Simulation summary

1. triclinic Cs3RbAs4H4 [No. 1]: HSE06 mean interatomic distance between rubidium and its 3 nearest neighbouring atoms 3.025 Å